First-principles data

Q: What does r2SCAN meta-GGA give for FeCoIrAl in No. 99 (remark: the magnetic order is undecided)?
A: The total moment μ_tot is 4.94 μB per formula unit.

Task: estimate the optB86b-vdW result for Ra2N in No. 166.
Answer: total magnetic moment 0.00 μB per formula unit

Q: What does r²SCAN+rVV10 give for InSb3Te6 in R-3m?
A: The total magnetic moment is 0.00 μB/formula unit.

Task: estimate the r2SCAN meta-GGA result for La2Pt3Ge in No. 166.
Answer: magnetic moment 0.00 μB/formula unit

Task: estimate the rVV10 result for V2O2IBr3 in No. 1 (remark: another spin order may be lower).
Answer: total spin moment per formula unit 2.0 μB

Task: estimate the vdW-DF-cx result for Si2Te in Cmcm.
Answer: total moment μ_tot 0.00 μB per formula unit

Task: estimate the r²SCAN+rVV10 result for Cs4Cu2Cd5Se8 in No. 23.
Answer: net moment m per formula unit 0.00 Bohr magnetons

Task: estimate the r2SCAN meta-GGA result for MnFe6InH2 in No. 225.
Answer: magnetic moment per formula unit 10.07 μB

Task: estimate the PBE+U result for PbMnSiO4 in No. 62.
Answer: total spin moment 0.00 μB/formula unit

Q: What does r²SCAN+rVV10 give for PtSiS in No. 29?
A: The net magnetic moment is 0.00 μB/formula unit.

Task: estimate the r2SCAN meta-GGA result for Cs2ZnCl4 in Pnma.
Answer: magnetic moment per formula unit 0.00 μB

Q: What does r2SCAN meta-GGA give for NbAlSb in P4/nmm?
A: The magnetic moment per formula unit is 0.00 μB.

Task: estimate the r2SCAN meta-GGA result for SrGe2S2 in No. 164.
Answer: magnetic moment per formula unit 0.00 μB

Task: estimate the rev-vdW-DF2 result for ThTe4 in I4/mmm.
Answer: net moment 0.00 μB/formula unit

Task: estimate the r2SCAN meta-GGA result for ZrNH in No. 189.
Answer: total magnetic moment per formula unit 0.00 μB

Q: What does AM05 give for NiIn2S4 thiospinel (remark: another spin order may be lower)?
A: The net magnetic moment is 1.38 μB/formula unit.

Task: estimate the r²SCAN+U result for Li4Ni3Ti5O16 in No. 10.
Answer: magnetic moment 4.00 μB per formula unit

Task: estimate the r²SCAN+rVV10 result for CaTa2O5(OH)2 in No. 38.
Answer: net moment per formula unit 0.00 μB

Q: What does HSE06 hybrid DFT give for hexagonal LiZnSb in No. 186?
A: The total magnetic moment is 0.00 μB/formula unit.

Task: estimate the r2SCAN meta-GGA result for CaLu2O4 in Cmcm.
Answer: net moment 0.00 μB/formula unit

Task: estimate the r2SCAN meta-GGA result for GeSi2O6 in C2.
Answer: magnetic moment 0.00 μB/formula unit

Task: estimate the DFT (PBE) result for TiMo2IrO8 in No. 10 (remark: doubtful; another spin order may be lower).
Answer: net moment per formula unit 2.93 μB

Task: estimate the DFT (PBEsol) result for Fe2CuPtB4 in No. 6.
Answer: net magnetic moment 0.46 μB per formula unit

Q: What does PBE+D3 give for EuIr2Si2 in I4/mmm (remark: in its own antiferromagnetic order)?
A: The total moment μ_tot is 0.00 μB per formula unit.

Q: What does r2SCAN meta-GGA give for sodalite-type Mg4P6N12S?
A: The total magnetic moment is 0.00 μB/formula unit.

Q: What does r2SCAN meta-GGA give for LiLu2RuO6 in No. 14 (remark: other calculations of this phase find no net moment)?
A: The magnetic moment is 3.0 μB per formula unit.

Q: What does r2SCAN meta-GGA give for Cu28Be3Ge5 in No. 8?
A: The total spin moment is 0.00 μB per formula unit.

Task: estimate the r²SCAN+U result for Ba2BiCoO6 in No. 139.
Answer: net magnetic moment 0.00 μB per formula unit

Q: What does r²SCAN+rVV10 give for LiAgSiF6 in No. 163?
A: The magnetic moment is 0.00 μB per formula unit.

Q: What does r2SCAN meta-GGA give for Sr4Ti4O11 in Amm2?
A: The total magnetic moment per formula unit is 1.88 μB.

Q: What does r²SCAN+U+rVV10 give for AgCrSnCl6 in No. 149?
A: The net moment is 0.00 μB/formula unit.

Q: What does r2SCAN meta-GGA give for Ni8In in No. 139?
A: The total moment μ_tot is 4.40 μB per formula unit.